Computed values

| Crystal | Symmetry | Functional | S_vib at 50 K [J/(mol K)] | S_vib at 100 K [J/(mol K)] | S_vib at 200 K [J/(mol K)] | S_vib at 298 K [J/(mol K)] | S_vib at 600 K [J/(mol K)] | S_vib at 1000 K [J/(mol K)] | lab value |
|---|---|---|---|---|---|---|---|---|---|
| orthorhombic Ag₅BS₄ | Pmmn | r2SCAN | 68 | 154 | 277 | 363 | 526 | 651 | - |
| B1 ScN | - | r2SCAN | 0.4 | 3.8 | 17.0 | 30.2 | 60.0 | 84.2 | standard entropy = 7.1 cal/(mol K) (298 K) |
| monoclinic Ag₂TeO₃ | P2₁/c | r2SCAN | 43.8 | 92.4 | 162.6 | 211.2 | 307.2 | 381.6 | - |
| Li8SiO6 | P63cm | r2SCAN | 3 | 22 | 102 | 188 | 396 | 574 | - |